Computed values

Task: estimate the r²SCAN+rVV10 result for C18H28N4O8 (P-1).
Answer: bulk-to-shear modulus ratio 1.67, v_l 3.81 km s⁻¹, shear-wave speed c_s 2.20 km s⁻¹, Debye velocity 2.44 km s⁻¹, T_D 353 K and amorphous limit of the lattice thermal conductivity 1.1 W m-1 K-1